PBE run on Ni₂AlAs (nickel aluminum arsenide) (#31) finished: unit cell volume = 108.5 Å³, number of atoms in the cell = 8
r2SCAN run on Y₄Cu₂Cd₃ intermetallic (#10) finished: unit cell volume = 210.1 Å³, number of atoms in the cell = 9
PET-OMAD-S (machine-learned potential) run on C1 N1 S2 Sc4 (#10) finished: unit cell volume (Z = 1) = 114.3 Å³
MACE-MPA-0 (machine-learned potential) run on ordered Mg₀.₈Zn₀.₂S₀.₈Se₀.₂ (#8) finished: unit cell volume = 467.5 Å³, number of atoms in the cell = 20
r2SCAN run on Ba2 Ge1 Pd4 Sb3 (#115) finished: unit cell volume (Z = 1) = 237.1 Å³
r2SCAN+rVV10 run on C₂₀H₂₀S₄Sn (#82) finished: unit cell volume = 990.9 Å³, number of atoms in the cell = 90, volume per atom = 11.01 Å³
SevenNet-l3i5 (machine-learned potential) run on CoAlSi (cobalt aluminum silicide) (#129) finished: unit cell volume = 80.18 Å³, number of atoms in the cell = 6
PET-OMat-S (machine-learned potential) run on TaCo₂Al intermetallic (#225) finished: unit cell volume (16 atoms) = 210.2 Å³
r2SCAN+rVV10 run on CsLiZnO₂ (cesium lithium zinc oxide) (#119) finished: unit cell volume (10 atoms) = 149.4 Å³
r2SCAN run on LiTaO2 (R3m) finished: unit cell volume (hexagonal axes) = 236.9 Å³, number of atoms in the cell = 24
r2SCAN run on natroxalate (NaCO₂) finished: unit cell volume (Z = 4) = 184.9 Å³, volume per atom = 11.56 Å³
r2SCAN run on Hg1 S1 Se1 Zn1 (#17) finished: unit cell volume = 193.6 Å³, number of formula units Z = 2
PBE0 run on full-Heusler Ru₂MnGe finished: unit cell volume = 213.4 Å³, number of atoms in the cell = 16, volume per atom = 13.34 Å³
r2SCAN run on CaHf31C16N16 (R3m) finished: unit cell volume (hexagonal axes) = 2329 Å³, number of atoms in the cell = 192, volume per atom = 12.13 Å³
r2SCAN run on MoFeGa₆ intermetallic (#92) finished: unit cell volume (Z = 4) = 568.0 Å³
SOGGA11 run on MgTiPtCu intermetallic (#216) finished: unit cell volume = 250.2 Å³, number of formula units Z = 4, volume per atom = 15.64 Å³
PBE run on CoSi (Fm-3m) finished: unit cell volume (8 atoms) = 101.0 Å³
r2SCAN run on Al3 Bi2 Ga1 P2 (#160) finished: unit cell volume (hexagonal axes) = 622.1 Å³, number of formula units Z = 3
r2SCAN run on Ta₂NbRe₂ intermetallic (#139) finished: unit cell volume (10 atoms) = 165.6 Å³
vdW-DF-cx run on cesium bismuth telluride (CsBi₄Te₆) (#12) finished: unit cell volume = 3194 Å³, number of atoms in the cell = 88
PBEsol run on ferroelectric LiNbO3 (R3c) finished: unit cell volume (hexagonal axes) = 315.2 Å³, number of formula units Z = 6
r2SCAN run on RhSn₂ intermetallic (#225) finished: unit cell volume (12 atoms) = 255.6 Å³
MACE-MPA-0 (machine-learned potential) run on In₂GaN₃ (indium gallium nitride) (#8) finished: unit cell volume = 349.0 Å³, number of formula units Z = 4
PBEsol run on Sc₂VZnN (scandium vanadium zinc nitride) (#123) finished: unit cell volume = 74.27 Å³, number of formula units Z = 1, volume per atom = 14.85 Å³